| compound | symmetry | system | theory | remark | result |
|---|---|---|---|---|---|
| monoclinic Rb₂KRuO₄ | C2 | - | r²SCAN | - | average volume per atom 19.9 Å³/atom |
| monoclinic C₄H₅F₂NO₂ | P2₁/c | - | Hartree-Fock | - | calculated bandgap energy 15.57 eV |
| Ag6ReCl12 | R-3 | - | r²SCAN+rVV10 | - | magnetic moment 0.06 Bohr magnetons per atom |
| tetragonal Li₂TlGaTe₄ | I4̄ | - | HSE06 | - | calculated lowest direct bandgap 1.747 eV |
| CSe2 | Cmce | at 3 GPa | rVV10 | doubtful: two programs disagree under rVV10 | lowest zone-centre optic mode frequency (negative when imaginary) 50.46 cm^-1 |
| V3WMo8 | Immm | - | r²SCAN | - | interband ε2 at 0.5 eV 29; interband ε2 at 0.75 eV 28; interband ε2 at 1 eV 41; interband ε2 at 1.25 eV 39; interband ε2 at 1.5 eV 33; interband ε2 at 2 eV 26 |
| orthorhombic Ba₂AgSi₃ | Fddd | N_Si, 16f site at (0.12, 0.47, 0.12), most favorable growth conditions for the defect | r²SCAN with HSE06 band edges | - | formation energy for EF in the middle of the band gap 2.26 eV |
| tetragonal RuRh₆Pd | P4/mmm | - | r²SCAN | - | EFG Vzz (Ru) -0.76 ×10²¹ V/m²; EFG asymmetry (Ru) 0.00; magnitude of the Ru quadrupole coupling constant 8.49 MHz; highest pure quadrupole resonance frequency of ruthenium 2.55 MHz; EFG Vzz (Pd) -0.38 ×10²¹ V/m²; EFG asymmetry (Pd) 0.00 |